Compound & Space group & Functional & Remark & Result \\
\hline
Ti2HgN2 & P4mm & DFT-PBEsol & doubtful: it relaxed to a cell whose proportions differ from the given one's by over 8% & cell volume 77.90 Å³; number of atoms in the cell 5 \\
Si₁₅C₁₇ & P4̄2m, No. 111 & DFT (r2SCAN) & - & volume of the conventional unit cell 321.0 Å³; number of formula units Z 1 \\
KSr₂RuO₅ & Immm, No. 71 & MACE-MPA-0 (machine-learned potential) & not the ground state & cell volume V (Z = 2) 281.5 Å³; volume per atom 15.64 Å³ \\
Ba₂ZrRuO₆ & Fm3̄m, No. 225 & DFT-PBE & - & unit cell volume 564.2 Å³; number of atoms in the cell 40 \\
NaNbOBr4 & C2 & rev-vdW-DF2 & - & unit cell volume (Z = 2) 363.6 Å³; volume per atom 25.97 Å³ \\
Al₄PAsSb₂ & Cm, No. 8 & MACE-MPA-0 (machine-learned potential) & - & conventional cell volume 408.1 Å³; number of atoms in the cell 16; volume per atom 25.51 Å³ \\
CsBi2O3I & R3m & r²SCANh & - & cell volume V (hexagonal axes, 21 atoms) 655.8 Å³; volume per atom 31.23 Å³ \\
TiCu₃Ag₅ & Imm2, No. 44 & PET-OMat-S (machine-learned potential) & - & volume of the unit cell (Z = 2) 284.0 Å³ \\
NbFe₄Pd & F4̄3m, No. 216 & DFT-PBEsol & - & volume of the unit cell 294.4 Å³; number of atoms in the cell 24 \\
Hf3Sn2Se7Te3 & P3m1 & SCAN+rVV10 & - & unit-cell volume (15 atoms) 410.5 Å³; volume per atom 27.37 Å³ \\
TiAg2Al & Fm-3m & HSEsol & - & conventional cell volume 256.4 Å³; number of formula units Z 4 \\
Mg8InTe6Se3 & P1 & HSEsol & - & cell volume (Z = 2) 1112 Å³ \\
HfPt₂Ni & I4/mmm, No. 139 & hybrid DFT (HSE06) & - & conventional cell volume (8 atoms) 120.8 Å³ \\
La₄ZnAg₅ & Amm2, No. 38 & hybrid DFT (HSE06) & - & volume of the conventional unit cell 527.6 Å³; number of atoms in the cell 20 \\
TiTaNbN₃ & Imm2, No. 44 & DFT-PBEsol & - & volume of the conventional unit cell (12 atoms) 121.5 Å³; volume per atom 10.12 Å³ \\
Ir₃₂ZnAl₃₁ & R3m, No. 160 & DFT (r2SCAN) & - & cell volume (hexagonal axes, 192 atoms) 2592 Å³; volume per atom 13.50 Å³ \\
TlIBr₄ & C2/c, No. 15 & r²SCAN+rVV10 & - & unit cell volume 950.4 Å³; number of atoms in the cell 24 \\
chlorine (Cl) & I4̄3m, No. 217 & r²SCAN+D3(BJ) & - & conventional cell volume 729.5 Å³; number of atoms in the cell 16 \\
CsKSb & R-3m & r²SCAN+rVV10 & - & volume of the unit cell (hexagonal axes) 810.5 Å³; number of formula units Z 6 \\
Au₂Cd₃In & Pmc2₁, No. 26 & DFT (r2SCAN) & - & cell volume V 253.4 Å³; number of formula units Z 2 \\
cubic nickel diarsenide & - & DFT (r2SCAN) & - & unit cell volume (Z = 4) 190.1 Å³; volume per atom 15.84 Å³ \\
TcSBr & I4̄m2, No. 119 & r²SCAN+rVV10 & - & unit-cell volume (Z = 8) 493.4 Å³ \\
Hf4Zr4Ir4Co3Ni & P-43m & DFT-PBEsol & not the ground state & unit cell volume 263.7 Å³; number of formula units Z 1 \\
AlHfF₇ & Pnma, No. 62 & DFT (r2SCAN) & - & cell volume 439.9 Å³; number of formula units Z 4; volume per atom 12.22 Å³ \\